DFT results

[r2SCAN] Ir₄Rh₂Fe₃ (C2/m, no. 12): electric field gradient (EFG) V_zz at rhodium nuclei = -1.59 ×10²¹ V/m²
[PBEsol+SOC] Mo₂FeKO₈ (P3̄m1, no. 164): largest local magnetic moment (spin contribution) = 3.985 Bohr magnetons, largest orbital moment magnitude on any atom = 0.014 Bohr magnetons
[r2SCAN] Ce3W2N6 (I4/mmm): volume per atom = 14 Å^3/atom
[r2SCAN] Al₅Cu₂Mg (Immm, no. 71): electric field gradient (EFG) V_zz at magnesium nuclei = 0.61 ×10²¹ V/m², asymmetry parameter η of the Mg EFG tensor = 0.67, absolute value of the nuclear quadrupole coupling constant of magnesium = 2.95 MHz, highest pure quadrupole resonance frequency of magnesium = 0.825 MHz, electric field gradient (EFG) V_zz at copper nuclei = 1.84 ×10²¹ V/m², asymmetry parameter η of the Cu EFG tensor = 0.94